{"formula": "CuIn2", "sg": "P-3m1, #164", "xc": "r2SCAN", "unit cell volume (3 atoms) [Å³]": 61.64}